Simulation summary

compound & symmetry & method & ΔEf [eV per atom] \\
\hline
Sc4As3Se & Cmmm & r2SCAN & -1.70 \\